DFT results

| Compound | Space group | Case | Functional | Result |
|---|---|---|---|---|
| AgPbRu2O7 | Imma | - | r²SCAN | largest atomic magnetic moment 1.05 μ_B; spontaneous magnetization 0.00 T; magnitude of the spin polarization at the Fermi level 0.00 %; ferromagnetic stabilization energy relative to the lowest competing magnetic order -10 meV per magnetic atom |
| FeGeOSe | Pca21 | - | r²SCAN | Curie-Weiss temperature θCW -493 K |
| Sr2CeThN4 | P2/m | - | r²SCAN | per-atom electron population of the occupied Th(5f) states 0.7; barycentre of the filled part of the Th 5f band referenced to the valence band edge Ev -1.12 eV; per-atom electron population of the occupied N(2p) states 4.2; barycentre of the filled part of the N 2p band referenced to the valence band edge Ev -1.33 eV |
| Ag2Al2Se2TeS | P1 | - | MACE-MPA-0 (machine-learned potential) | speed of sound (shear waves, polycrystal) 1.831 km/s; Debye temperature (elastic) 206.8 K |
| CdBeTe2 | Cm | - | HSE | high-frequency dielectric constant ε∞ 7.10; RI 2.66; optical birefringence 0.072; reflectance R (hν < Eg) 0.206; electronic contribution to the polarizability 17.8 Å³ per formula unit |
| Y6AuSb2 | P-62m | - | r2SCAN+rVV10 | logarithmic volume derivative of the magnetic moment 0.60; bulk modulus of elasticity 67.4 GPa |
| RbYO2 | R-3m | +3.38% shear strain between [11-20] and [1-100] | GGA-PBEsol | average nearest-neighbor distance 2.426 Å; minimum distance from O to its nearest neighbors 2.279 Å; first-shell O bond distance (max.) 2.321 Å |
| Y2ZnGa2 | P4/mbm | - | r²SCAN | unscreened intraband plasma energy 3.65 eV; smallest principal Drude plasma energy ħω_p 3.45 eV; energy of the lowest-lying plasmon 13.66 eV; plasmonic quality factor −ε1/ε2 at 633 nm 0.16; solar-weighted absorptance of an optically thick sample 43 %; fraction of daylight transmitted by a 10-nm-thick film 30 % |